C$_3$H$_6$O$_2$ in P2$_1$/c was studied in r2SCAN+rVV10 shifted to the HSE06 gap, where its optical absorption edge at 1 μm⁻¹ (direct transitions only) equals 7.00 eV, its computed E$_{onset}$ − E$_g$ equals 0.21 eV, its optical absorption edge at 10 μm⁻¹ (direct transitions only) equals 8.15 eV, its direct absorption coefficient at 589 nm equals 0.00 per μm and its theoretical maximum power conversion efficiency of a 0.5 μm thick solar cell from direct absorption equals 0.0 %. Within r2SCAN+rVV10, amorphous silicon-arsenic-tellurium (27 at.% Si, 20 at.% As and 53 at.% Te) (remark: a learned potential made the glass; this method failed its lab check; its conductivities tend to be low) is found to have a κ$_{AF}$ at 600 K of 0.118 W/m·K. S substituting for O (site 1 of 2) in Ba$_2$CaO$_6$Ru in I4/m (x_S = 16.7%) was studied in PBEsol+DMFT (remark: not the ground state), where its largest long-lived d-shell local moment in the paramagnetic state equals 1.480 Bohr magnetons and its maximum instantaneous local moment of a d shell equals 2.136 Bohr magnetons. Within r2SCAN+SOC, BiGeTe$_3$ in C2/m (remark: The undoped crystal's own electrons and holes change the coefficient by 10 μV/K or more up to 10²⁰ per cm³ at 300 K, up to 10²¹ at 600 K and up to 10²¹ at 900 K, and the second set's often at heavier doping and lower temperature too. Those values, of which some even have their sign reversed, hang on the overlap, and on giving electrons and holes the same relaxation time. r2SCAN can close a real gap. HSE06 gives these bands no gap) is found to have an undoped electrical conductivity over relaxation time at 900 K of 38 ×10¹⁸ per Ω m s. Within r2SCAN+rVV10, ClGdHI in P6$_3$mc is found to have a Weiss temperature of -17 K. Co$_2$VZr$_2$ in Immm was studied in r²SCAN, where its unscreened Drude plasma energy equals 3.64 eV, its smallest principal Drude plasma energy ħω_p equals 3.31 eV, its lowest plasmon energy ħω_pl equals 16.71 eV, its LSPR quality factor −ε′/ε″ (λ = 633 nm) equals 0.15, its absorptance averaged over the solar spectrum in the opaque limit equals 36 % and its luminous transmittance of a 10 nm thick film equals 16 %. the AlSb(110) [F$\bar{4}$3m]/In$_6$S$_7$(100) [P2$_1$/m] interface was studied in r2SCAN+rVV10 with HSE06 band edges, where its band offset VBM(AlSb) − VBM(In$_6$S$_7$) equals -0.176 eV and its band offset CBM(AlSb) − CBM(In$_6$S$_7$) equals 0.674 eV. Within r²SCAN, Au$_5$Ca$_2$Sn in I4mm is found to have a formation energy per atom of -0.51 eV atom⁻¹. Within r²SCAN, Cu$_7$Ge$_3$ in C2/m is found to have a shortest Cu–Ge bond length of 2.55 Å and a Cu–Cu nearest-neighbor distance of 2.59 Å. K$_2$Nb$_2$O$_7$Pb in I4/mmm was studied in r²SCAN, where its formation energy per atom equals -2.49 eV atom⁻¹. Within r²SCAN, CsF$_6$HRh in P$\bar{1}$ is found to have a shortest H–F bond length of 1.14 Å, a shortest Rh–F bond length of 1.89 Å and a shortest Cs–F bond length of 2.98 Å. Within r²SCAN, Co substituting for Al in Ag2Al2Se3Te in C2 (12.5% Co) is found to have a unit cell dimension a of 12.66 Å, a length of lattice vector b of 6.006 Å, a cell length c of 6.126 Å, an average bond length at the dopant site (4 nearest neighbors) of 2.416 Å and a relative change in mean atomic volume of -0.688 %. Ge$_5$La$_8$Pd in I$\bar{4}$ was studied in r²SCAN, where its Ge 4s orbital occupancy per atom equals 1.4, its occupied Ge 4s band center relative to the Fermi level equals -7.67 eV, its Ge 4p orbital occupancy per atom equals 3.0 and its occupied Ge 4p band center relative to the Fermi level equals -1.47 eV. Within r²SCAN, B1 aluminum nitride (absolute temperature 300 K) is found to have a frequency ω at which the normalized cumulative κ$_L$ of 100 nm grains reaches 50% of 331 cm^-1 and a frequency ω at which the normalized cumulative κ$_L$ of 100 nm grains reaches 90% of 518 cm^-1. Within r²SCAN, Ba3Sc4O9 in R-3 is found to have an E(VB) − E(VB−1) of 0.01 eV. AgTe$_2$Y in P$\bar{3}$m1 was studied in GGA-PBEsol, where its minimum optical phonon frequency ω$_{min}$ at the Γ point (imaginary modes negative) equals 60.70 cm^-1. Within HSE, GeIrLiZr in F$\bar{4}$3m is found to have an effective mass of electrons of 0.48 mₑ. Within HSE06+SOC, the Al$_{0.3125}$Ga$_{0.6875}$Sb/Al$_{0.6875}$Ga$_{0.3125}$Sb heterojunction on a (001) Al$_{0.6875}$Ga$_{0.3125}$Sb substrate is found to have a band offset CBM(Al$_{0.6875}$Ga$_{0.3125}$Sb) − CBM(Al$_{0.3125}$Ga$_{0.6875}$Sb) of 0.258 eV, a band offset VBM(Al$_{0.3125}$Ga$_{0.6875}$Sb) − VBM(Al$_{0.6875}$Ga$_{0.3125}$Sb) of 0.190 eV, a computed E$_g$(Al$_{0.3125}$Ga$_{0.6875}$Sb) of 0.920 eV and a computed E$_g$(Al$_{0.6875}$Ga$_{0.3125}$Sb) of 1.37 eV. Within r2SCAN+SOC, electrons in La2Zr2O5Se2 in I4/mmm is found to have a 300 K Seebeck coefficient when doped to 1e+18 carriers per cubic centimeter of -581 μV/K, a 300 K Seebeck coefficient when doped to 1e+19 carriers per cubic centimeter of -383 μV/K, a 300 K Seebeck coefficient when doped to 1e+20 carriers per cubic centimeter of -191 μV/K and a 300 K Seebeck coefficient when doped to 1e+21 carriers per cubic centimeter of -38 μV/K. Within r²SCAN, Si substituting for In in ordered In$_{0.2}$Al$_{0.8}$P in Cm (substituted fraction x = 1/5) is found to have a substitution energy of 1.36 eV. Within r²SCAN, Fe$_2$Ni$_3$Rh$_3$ in Pmmm is found to have a formation energy per atom of -0.11 eV atom⁻¹. Within r²SCAN, Al$_2$GaLa$_2$ in C2/m is found to have an unscreened Drude plasma energy of 2.38 eV, a smallest principal Drude plasma energy ħω_p of 2.17 eV, a lowest plasmon energy ħω_pl of 12.42 eV, an absorptance averaged over the solar spectrum in the opaque limit of 46 %, a luminous transmittance of a 10 nm thick film of 24 % and a width of the energy range where the principal components of Re ε differ in sign of 0.00 eV. The (100) surface of La2Pd4InSn3 in P-4m2 (ending in LaPd2Sn2 over LaPd2InSn and, on the other side, ending in LaPd2InSn over LaPd2Sn2) was studied in r²SCAN, where its averaged surface energy E$_{surf}$ equals 1.08 J/m² and its mean tensile surface stress averaged over in-plane directions equals 1.4 N/m. Bi$_2$GaInS$_2$ in Cm (under +1.12% shear between [001] and [010]) was studied in r2SCAN+D3(BJ), where its minimum optical phonon frequency ω$_{min}$ at the Γ point (imaginary modes negative) equals 44.69 cm^-1. Within r²SCAN, Pd3PtAu12 in P4/mmm is found to have a Pd 4d orbital occupancy per atom of 9.5, an occupied Pd 4d band center relative to the Fermi level of -2.02 eV, a Pt 5d orbital occupancy per atom of 9.3, an occupied Pt 5d band center relative to the Fermi level of -2.23 eV, an Au 5d orbital occupancy per atom of 9.7 and an occupied Au 5d band center relative to the Fermi level of -4.10 eV. ordered W$_{1.5}$Mo$_{1.5}$Al in P$\bar{4}$m2 was studied in HSE, where its computed band gap equals 0.00 eV. Within r²SCAN, PtY$_2$Zn in Amm2 is found to have a bulk modulus of 84 GPa. MgZrCoNi in F-43m was studied in r²SCAN, where its imaginary part of the interband dielectric function at 3 eV equals 15 and its imaginary part of the interband dielectric function at 5 eV equals 8.0. The (11$\bar{2}$0) surface of B$_6$HfO$_{18}$Sr$_7$ in R$\bar{3}$ (O termination above a half layer of Sr and Sr, from the bulk band edges) was studied in r²SCAN, where its surface electron affinity χ equals -0.63 eV. AgF$_4$Mg in I4/mcm was studied in HSE, where its computed band gap equals 0.00 eV. Within r²SCAN, Li$_2$O$_4$TiV in P2/m is found to have an average spin moment m$_s$ per V site including the moments it induces of 2.67 Bohr magnetons. barium thiosilicate (Ba$_2$SiS$_4$) in P2$_1$/m was studied in HSE, where its computed smallest valence-to-conduction band separation at the same k-point equals 4.16 eV.